According to GGA-PBEsol, Cu4GeSiO8 (P3m1) has a unit cell volume of 147.4 Å³, a number of formula units Z of 1 and a volume per atom of 10.53 Å³.

According to r²SCAN, Ta2VN3 (P6_3/mmc, #194) has a cell volume of 121.0 Å³ and a number of atoms in the cell of 12.

At the GGA-PBEsol level, WP (tungsten monophosphide) (P-6m2, #187) shows a conventional cell volume of 28.56 Å³, a number of atoms in the cell of 2 and a volume per atom of 14.28 Å³.

According to GGA-PBEsol, Fe3CoNi3 (Imm2, #44) has a cell volume V (Z = 2) of 150.5 Å³ and a volume per atom of 10.75 Å³.

At the r2SCAN+U level, Mn2(SO4)3 (P-1) shows a unit cell volume of 435.5 Å³ and a number of formula units Z of 2.

At the r2SCAN+rVV10 level, Cu2ZnGeTeS3 (Cm, #8) shows a cell volume (Z = 2) of 323.0 Å³ and a volume per atom of 20.19 Å³.

At the r²SCAN level, NaCuZnGa3 (C2/m, #12) shows a volume of the conventional unit cell (Z = 4) of 426.7 Å³.

At the GGA-PBEsol level, Mg2AsI (R3m, #160) shows a volume of the unit cell (hexagonal axes, Z = 3) of 374.7 Å³.

According to r2SCAN+D3(BJ), InAuO (Cmme, #67) has a cell volume V (Z = 4) of 238.0 Å³.

At the r²SCAN level, Pt2AsTe (P-6m2, #187) shows a unit cell volume of 79.63 Å³ and a number of formula units Z of 1.

At the MACE-MPA-0 (machine-learned potential) level, Sc2PbSnO6 (Pmn21) shows a unit cell volume (20 atoms) of 259.4 Å³.

According to HSE, NdCu3S3 (R-3, #148) has a unit cell volume (hexagonal axes) of 784.6 Å³, a number of atoms in the cell of 42 and a volume per atom of 18.68 Å³.